Simulation summary

FeRu₂Sc₃ in Cmmm | r2SCAN | cell volume V (Z = 2) 199.1 Å³